Computed values

Sn₅TeSe₄ (I4) | r²SCAN+rVV10 | bulk modulus divided by modulus of rigidity: 2.94 | longitudinal elastic wave velocity (vl): 3.06 km s⁻¹ | vt: 1.48 km s⁻¹ | average sound velocity: 1.66 km s⁻¹ | characteristic Debye temperature Θ: 163 K | minimum lattice thermal conductivity: 0.36 W/(m·K)
ScNiSr₃O₆ (C2/c) | r²SCAN+U | bulk modulus divided by modulus of rigidity: 1.87 | longitudinal elastic wave velocity (vl): 6.30 km s⁻¹ | vt: 3.52 km s⁻¹ | average sound velocity: 3.92 km s⁻¹ | characteristic Debye temperature Θ: 493 K | minimum lattice thermal conductivity: 1.3 W/(m·K)
BaB2Se4 (Cc) | r²SCAN+rVV10 | bulk modulus divided by modulus of rigidity: 1.84 | longitudinal elastic wave velocity (vl): 3.41 km s⁻¹ | vt: 1.92 km s⁻¹ | average sound velocity: 2.13 km s⁻¹ | characteristic Debye temperature Θ: 220 K | minimum lattice thermal conductivity: 0.48 W/(m·K)
SnPtCe (P6̄2m) | r2SCAN meta-GGA (remark: metallic, and in good metals electrons carry most of the heat) | bulk modulus divided by modulus of rigidity: 2.08 | longitudinal elastic wave velocity (vl): 3.94 km s⁻¹ | vt: 2.13 km s⁻¹ | average sound velocity: 2.38 km s⁻¹ | characteristic Debye temperature Θ: 249 K | minimum lattice thermal conductivity: 0.56 W/(m·K)
Au₃Y₃Sb₄ (I4̄3d) | r2SCAN meta-GGA | bulk modulus divided by modulus of rigidity: 2.03 | longitudinal elastic wave velocity (vl): 3.94 km s⁻¹ | vt: 2.15 km s⁻¹ | average sound velocity: 2.40 km s⁻¹ | characteristic Debye temperature Θ: 247 K | minimum lattice thermal conductivity: 0.55 W/(m·K)
Ta₂UOS₆Cl₆ (P1̄) | r²SCAN+rVV10 | bulk modulus divided by modulus of rigidity: 1.75 | longitudinal elastic wave velocity (vl): 2.47 km s⁻¹ | vt: 1.41 km s⁻¹ | average sound velocity: 1.56 km s⁻¹ | characteristic Debye temperature Θ: 159 K | minimum lattice thermal conductivity: 0.34 W/(m·K)
Zr₄HfC₄ (I4/m) | r2SCAN meta-GGA (remark: metallic, and in good metals electrons carry most of the heat) | bulk modulus divided by modulus of rigidity: 1.36 | longitudinal elastic wave velocity (vl): 7.09 km s⁻¹ | vt: 4.32 km s⁻¹ | average sound velocity: 4.78 km s⁻¹ | characteristic Debye temperature Θ: 584 K | minimum lattice thermal conductivity: 1.5 W/(m·K)
Zn₂MgO₃ (Immm) | r2SCAN meta-GGA | bulk modulus divided by modulus of rigidity: 2.05 | longitudinal elastic wave velocity (vl): 7.19 km s⁻¹ | vt: 3.91 km s⁻¹ | average sound velocity: 4.36 km s⁻¹ | characteristic Debye temperature Θ: 611 K | minimum lattice thermal conductivity: 1.9 W/(m·K)
InLaCa₂Te₄ (P2/m) | r²SCAN+rVV10 | bulk modulus divided by modulus of rigidity: 1.87 | longitudinal elastic wave velocity (vl): 3.59 km s⁻¹ | vt: 2.01 km s⁻¹ | average sound velocity: 2.24 km s⁻¹ | characteristic Debye temperature Θ: 206 K | minimum lattice thermal conductivity: 0.40 W/(m·K)
CoCa₂F₆ (P2₁/c) | r²SCAN+U | bulk modulus divided by modulus of rigidity: 1.67 | longitudinal elastic wave velocity (vl): 4.57 km s⁻¹ | vt: 2.64 km s⁻¹ | average sound velocity: 2.93 km s⁻¹ | characteristic Debye temperature Θ: 364 K | minimum lattice thermal conductivity: 0.95 W/(m·K)
Ag2CrO4 (Fddd) | r2SCAN meta-GGA | bulk modulus divided by modulus of rigidity: 5.53 | longitudinal elastic wave velocity (vl): 3.74 km s⁻¹ | vt: 1.43 km s⁻¹ | average sound velocity: 1.62 km s⁻¹ | characteristic Debye temperature Θ: 201 K | minimum lattice thermal conductivity: 0.64 W/(m·K)
In₄SbTe₃ (I4/mmm) | r²SCAN+rVV10 (remark: metallic, and in good metals electrons carry most of the heat) | bulk modulus divided by modulus of rigidity: 2.26 | longitudinal elastic wave velocity (vl): 3.49 km s⁻¹ | vt: 1.84 km s⁻¹ | average sound velocity: 2.06 km s⁻¹ | characteristic Debye temperature Θ: 199 K | minimum lattice thermal conductivity: 0.42 W/(m·K)
uranium sesquinitride (P3̄m1) | r2SCAN meta-GGA (remark: metallic, and in good metals electrons carry most of the heat) | bulk modulus divided by modulus of rigidity: 2.05 | longitudinal elastic wave velocity (vl): 5.14 km s⁻¹ | vt: 2.80 km s⁻¹ | average sound velocity: 3.12 km s⁻¹ | characteristic Debye temperature Θ: 388 K | minimum lattice thermal conductivity: 1.0 W/(m·K)
AgNa₄Br₅ (Immm) | r²SCAN+rVV10 | bulk modulus divided by modulus of rigidity: 2.04 | longitudinal elastic wave velocity (vl): 3.42 km s⁻¹ | vt: 1.86 km s⁻¹ | average sound velocity: 2.08 km s⁻¹ | characteristic Debye temperature Θ: 211 K | minimum lattice thermal conductivity: 0.46 W/(m·K)
Au₂PdCa₈ (C2/m) | r2SCAN meta-GGA (remark: metallic, and in good metals electrons carry most of the heat) | bulk modulus divided by modulus of rigidity: 2.96 | longitudinal elastic wave velocity (vl): 3.37 km s⁻¹ | vt: 1.63 km s⁻¹ | average sound velocity: 1.83 km s⁻¹ | characteristic Debye temperature Θ: 167 K | minimum lattice thermal conductivity: 0.35 W/(m·K)
C₁₄H₁₃N₅OZn (P1̄) | r²SCAN+rVV10 | bulk modulus divided by modulus of rigidity: 2.84 | longitudinal elastic wave velocity (vl): 3.54 km s⁻¹ | vt: 1.73 km s⁻¹ | average sound velocity: 1.94 km s⁻¹ | characteristic Debye temperature Θ: 274 K | minimum lattice thermal conductivity: 0.87 W/(m·K)